compound, space group, theory, result
orthorhombic Y3NbO7, #62, DFT-LDA, hole conductivity effective mass (directional harmonic mean) 3.094 m_e
KAuI2Br, I4/mmm, r²SCAN+rVV10, ⟨V_Bader⟩(K) 26.9 Å^3; ⟨V_Bader⟩(Au) 21.9 Å^3; ⟨V_Bader⟩(I) 47.5 Å^3; ⟨V_Bader⟩(Br) 39.6 Å^3